Computed values

compound  space group  method  remark  formation energy [eV per atom]
GeSnSSe  R-3m  PET-MAD-S 1.6 (machine-learned potential)  -  -0.27
Ti6P3Se4S2  C2/m  PET-OMat-S (machine-learned potential)  doubtful: it includes the strain energy of another functional's geometry  -1.18
Ag7Cu2  C2/m  r2SCAN  -  0.05
TlK2AsCl6  R3  LDA  -  -1.50
AlFe14Mn  Cmmm  r2SCAN  -  -0.01
NiTi3Sb2P6O24  R3  r2SCAN+U  -  -2.47
AlZnCu6Sr2  C2/m  r2SCAN  -  -0.10
Ca2S3O3  C2  r2SCAN  -  -1.55
SnTiSe  P4/nmm  r2SCAN  -  -0.57
PbSr4Te3Se2  Cm  rev-vdW-DF2  doubtful: it includes the strain energy of another functional's geometry  -1.62
NH4FeMo2O8  Pnma  r2SCAN+U  -  -1.45
MnErGe  Pnma  r2SCAN  -  -0.71
Au2PtMg3Sc3  P-62m  r2SCAN  -  -0.74
SnCdNa2S4  I-4  r2SCAN  -  -0.95
AgRhIr2  Pmm2  PET-OMat-S (machine-learned potential)  -  0.23
PaAg2Br8  C2/m  r2SCAN+rVV10  -  -0.98
Sn4PtNiFe2Nb4  I-4  PBEsol  -  -0.37
Ir4FeCa2Si3  P-4m2  r2SCAN  -  -0.85
Al2GaInSb4  Amm2  PET-MAD-S 1.6 (machine-learned potential)  -  -0.23
Mn5Si2  Ibam  r2SCAN  -  -0.27
CuPd6Ta  P4/mmm  r2SCAN  -  -0.33
AlGaIn6Sb8  R3m  r2SCAN+rVV10  doubtful: it includes the strain energy of another functional's geometry  -0.19
Co3SmP2  Pmmn  r2SCAN  -  -0.85
PaBaRbO4  I4mm  r2SCAN  -  -3.23
NbZr2SrN5  C2/m  r2SCAN  -  -1.51
Al5Ni2Ru3  P4/mmm  MACE-MPA-0 (machine-learned potential)  -  -0.68
Ta2SiGe  Pmc2_1  AM05  doubtful: it includes the strain energy of another functional's geometry  -0.30
Sn2PbLi8  R-3m  r2SCAN  -  -0.42
Li2PO2N  Cmc2_1  r2SCAN  -  -2.05
NpPdHg2O6  C2/m  r2SCAN  -  -1.44
NiAgSn8  C222  r2SCAN  -  0.07
MgBa2B6O12  R-3  HSE06  -  -2.76